zinc-blende ZnS in F-43m, Cl on S's site next to Na on Zn's site
functional: hybrid DFT (HSE06)
remark: shallow levels aren't counted
stable charge state for all Fermi levels in the gap: 0 e